| Compound | Space group | Theory | Remark | Result |
|---|---|---|---|---|
| Ga3AlSb4 | Amm2 | PBEsol | - | conventional cell volume 458.9 Å³; number of formula units Z 2; volume per atom 28.68 Å³ |
| Cs2LiYAt6 | Fm-3m | r²SCAN+rVV10 | - | conventional cell volume 1812 Å³; number of atoms in the cell 40; volume per atom 45.31 Å³ |
| bismuth selenochloride (BiSeCl) | Pnma, no. 62 | PBE+D3(BJ) | - | conventional cell volume 328.8 Å³; number of formula units Z 4 |
| MgPtNiAl | F-43m, no. 216 | PBEsol | - | conventional cell volume (16 atoms) 218.8 Å³ |
| In8SeS5Cl6 | P31m | r²SCAN+rVV10 | - | conventional cell volume (Z = 1) 539.4 Å³ |
| AlMoO3 | R-3, no. 148 | r2SCAN | - | conventional cell volume (hexagonal axes) 291.9 Å³; number of formula units Z 6; volume per atom 9.730 Å³ |
| BaAuZn3 | I4mm, no. 107 | HSE06 | doubtful: it relaxed to a cell whose proportions differ from the given one's by over 8% | conventional cell volume (10 atoms) 230.7 Å³ |
| Mg2Rh4GaSi | P4/mmm, no. 123 | optB88-vdW | - | conventional cell volume 113.2 Å³; number of formula units Z 1 |
| RbCoO2 | I-42d, no. 122 | r²SCAN+U+rVV10 | - | conventional cell volume 251.7 Å³; number of atoms in the cell 16 |
| BaLaFeNbO6 | I-4, no. 82 | SCAN+rVV10 | - | conventional cell volume (20 atoms) 258.9 Å³ |
| GePSe | P-1, no. 2 | rVV10 | - | conventional cell volume (Z = 2) 147.2 Å³ |
| K2NaIBr2 | Immm, no. 71 | HSE06 | - | conventional cell volume (Z = 2) 432.4 Å³ |
| In5GaSb6 | P31m, no. 157 | PET-MAD-S 1.6 (machine-learned potential) | - | conventional cell volume (12 atoms) 406.8 Å³ |
| Sc2Zr5O13 | R3, no. 146 | r2SCAN | - | conventional cell volume (hexagonal axes) 1378 Å³; number of atoms in the cell 120 |
| NaTlCdSe2 | C2/m, no. 12 | r2SCAN | - | conventional cell volume 575.9 Å³; number of formula units Z 4; volume per atom 28.79 Å³ |
| Pb2La4I3 | P-3m1, no. 164 | optB86b-vdW | - | conventional cell volume 340.1 Å³; number of formula units Z 1 |
| TlCuCoCl5 | P1, no. 1 | r²SCAN+U+rVV10 | - | conventional cell volume (16 atoms) 392.2 Å³ |
| MoCoNiSi3 | R3m | PBEsol | - | conventional cell volume (hexagonal axes) 240.2 Å³; number of formula units Z 3 |
| C16H16N2 | P21/c | r²SCAN+rVV10 | - | conventional cell volume (Z = 2) 633.1 Å³ |
| Ba2SeS | R-3m | PBE | - | conventional cell volume (hexagonal axes) 420.0 Å³; number of formula units Z 3 |
| Zn3STe2 | I-4m2, no. 119 | PET-OMAD-S (machine-learned potential) | - | conventional cell volume (Z = 2) 298.4 Å³ |
| magnesium germanium nitride (MgGeN2) | I-42d, no. 122 | PBEsol | - | conventional cell volume (Z = 4) 188.1 Å³ |
| Yb2Th3 | P-3m1, no. 164 | r²SCAN+rVV10 | - | conventional cell volume 158.6 Å³; number of formula units Z 1 |
| hexagonal InGaO3 | P63/mmc, no. 194 | PET-OMat-S (machine-learned potential) | - | conventional cell volume 120.1 Å³; number of atoms in the cell 10; volume per atom 12.01 Å³ |